Simulation summary

Er3Pd7P4 (C2/m) / r2SCAN / unscreened plasma energy of free electrons 2.63 eV / least unscreened plasma energy over polarisations 2.18 eV / lowest plasmon 16.52 eV / sunlight absorbed by an opaque piece 51 % / daylight through a 10 nm film 32 % / width of hyperbolic range 0.00 eV
Nb5GaGe2 (I4/mcm) / r2SCAN / interband ε2 (3 eV) 18 / interband ε2 (5 eV) 11
CsSrPSe4 (#11) / r²SCAN+rVV10 / field gradient Vzz (Cs) 5.98 ×10²¹ V/m² / field gradient's asymmetry (Cs) 0.96 / quadrupole coupling size (Cs) 0.496 MHz / highest NQR line (Cs) 0.096 MHz / field gradient Vzz (Sr) -3.31 ×10²¹ V/m² / field gradient's asymmetry (Sr) 0.62
barite-type BaCrO4 / r2SCAN / magnetic moment 0.00 μB/atom
Ra2In2O5 (Ima2), Ra on In's site, site 4b at 0.25 0.56 0.02, in the growth that favours it most / r²SCAN with HSE06 band edges (remark: further charges may be stable) / formation energy with Fermi level at valence band top (charge 0) 1.57 eV / formation energy with Fermi level at valence band top (charge -1) 2.77 eV
C7H8N2O4 (P-1) / HSE06 / calculated least direct gap 3.72 eV / calculated band gap with spin-orbit coupling 3.72 eV
cubic BaZrO3, vacancy on the zirconium sublattice / r²SCAN with HSE06 band edges / transition level above valence band (0/-4) 1.40 eV / transition level below conduction band (0/-4) 3.29 eV
SnNbS2 (#166), (01-12)-oriented surface / r²SCAN+rVV10 / surface energy 0.52 J/m2
SnSi5 (#156), +1.5% equibiaxial strain in (0001) / optB88-vdW / volume 23.4 Å³/atom
LaNi3Ga (#74) / r2SCAN / reflectance (450 nm) 52 % / reflectance (550 nm) 60 % / reflectance (633 nm) 64 % / reflectance (650 nm) 65 %
Y6RuGa2 (P-62m), 99Ru Mössbauer spectrum / r2SCAN / isomer shift against Ru metal (Ru) 0.12 mm/s / quadrupole coupling (Ru) 0.35 mm/s / field gradient Vzz (Ru) 4.52 ×10²¹ V/m² / field gradient's asymmetry (Ru) 0.00
Nd2Cu(SO4)2(TeO3)2 (#2) / r²SCAN+U (remark: 4f levels left out) / energy above hull 0.0 meV/atom / density 5.00 g/cm³ / net moment without 4f moments 0.00 μB per formula unit / formation energy with spin-orbit coupling -2.061 eV/atom
NaLuS2 (R-3m), N on S's site, in the growth that favours it most / r²SCAN with HSE06 band edges / formation energy with Fermi level at valence band top (charge +2) 1.19 eV / formation energy with Fermi level at valence band top (charge 0) 2.30 eV / formation energy with Fermi level at valence band top (charge -1) 3.07 eV
Li2O (Pnma), electrons / HSE06 with spin–orbit coupling / Seebeck coefficient at 600 K (doping 1e+18 per cm³) -552 μV/K / Seebeck coefficient at 600 K (doping 1e+19 per cm³) -355 μV/K / Seebeck coefficient at 600 K (doping 1e+20 per cm³) -171 μV/K / Seebeck coefficient at 600 K (doping 1e+21 per cm³) -49 μV/K
ZrTi2PtO (I4/mcm) / r2SCAN / density of states within about 0.2 eV of the Fermi level 0.709 states/eV per atom
NaPbIrH6 (#156) / mBJ (remark: doubtful) / hole mass (harmonic mean over directions) 2.215 m_e